First-principles data

formula & symmetry & system & theory & result \\
\hline
Sc2GeS4 & Pnma, #62 & (001) surface, top layer Ge, then S and S & DFT-r2SCAN & tensile surface stress averaged over directions 0.3 N/m \\
FrCuThTe3 & Cmcm, #63 & - & r2SCAN+rVV10 & energy above hull 0.0 meV/atom; density 6.78 g/cm³; formation energy with spin-orbit coupling -1.159 eV/atom \\